[HSE06] Rb3Mn2Cl7 (space group I4/mmm): calculated E_gap = 5.5 eV
[HSE06] K2TlCrCl6 (space group P2_1/c): calculated E_gap = 3.4 eV
[PBE0] Ba5(BO3)3I (space group C222_1): calculated E_gap = 6.3 eV
[HSE12+SOC] LaNiZnGa (space group R3m): calculated E_gap = 0.0 eV
[TM] YAsO3 (space group R3m): calculated E_gap = 4.0 eV
[HSE06] Ga2TeSeS (space group Cc): calculated E_gap = 1.4 eV
[HSE06+D3(BJ)] 3R-molybdenum disulfide (space group R3m): calculated E_gap = 1.2 eV
[HSE06] BaAs2S4 (space group Cc): calculated E_gap = 2.8 eV
[r²SCAN] Ti3GaC2 MAX phase: calculated E_gap = 0.0 eV
[HSE06] ordered Ba2Ge0.5Si0.5 (space group R-3m): calculated E_gap = 0.4 eV
[r²SCAN+rVV10] K2GdCl5 (space group Pnma): calculated E_gap = 4.0 eV
[HSE06] Tl2GeS3 (space group Cmc2_1): calculated E_gap = 1.7 eV; vs experimental value: Tl2GeS3 (P-1): band gap = 2.3 eV